{"formula": "Cs2PdH2", "sg": "I4/mmm", "xc": "HSE06", "calculated smallest direct gap [eV]": 2.11, "calculated fundamental gap including spin–orbit effects [eV]": 2.04}
{"formula": "Sr2La2MgTi3O12", "sg": "P1", "xc": "HSE06", "density [g/cm^3]": 5.63, "decomposition energy (negative if stable) [meV/atom]": 18}
{"formula": "CoSn2 (100)/cubic HfO2 (111) stack", "xc": "r2SCAN+rVV10", "shortest interfacial contact distance [Å]": 2.19, "interfacial dipole [eV]": 0.14}
{"formula": "BaO", "sg": "P63/m", "xc": "r2SCAN+rVV10", "V_zz(Ba) [×10²¹ V/m²]": 18.8, "electric field gradient asymmetry η at the barium nucleus": 0.57, "magnitude of the Ba quadrupole coupling constant [MHz]": 107, "highest nuclear quadrupole resonance frequency of barium [MHz]": 56.5, "V_zz(O) [×10²¹ V/m²]": 1.87, "electric field gradient asymmetry η at the oxygen nucleus": 0.27}
{"formula": "Mg3ZnS4", "sg": "Pmn21", "xc": "r2SCAN", "density [g/cm^3]": 2.53, "decomposition energy (negative if stable) [meV/atom]": 26, "atomization energy per atom [eV atom⁻¹]": 3.78}
{"formula": "AlN", "case": "defect pair of a beryllium substitutional on aluminum and a carbon substitutional on nitrogen", "xc": "HSE06", "remark": "Be_Al–C_N(+4) may not be converged", "metastable transition level (3+/4+) above E_v [eV]": 1.10, "metastable transition level (3+/4+) below E_c [eV]": 4.50}
{"formula": "CoNiPt6", "sg": "P4/mmm", "xc": "r2SCAN", "Co magnetic moment [Bohr magnetons]": 2.29, "Ni magnetic moment [Bohr magnetons]": 0.95}
{"formula": "Th2RuB10", "sg": "Pbam", "xc": "r2SCAN", "wavelength of the reflectance dip [nm]": 520, "dip reflectance [%]": 35}